Simulation summary

- Zn2Rb2O3 (C2/m): r²SCAN mean atomic volume 16 Å^3/atom